DFT results

compound & system & theory & cost of the cheapest exchange of two atoms by a learned potential [eV] & height of the lowest other order in a small cell by a learned potential [meV per atom] \\
\hline
o-lithium manganese dioxide & pair: Li Mn & a learned potential & 0.86 & -4 \\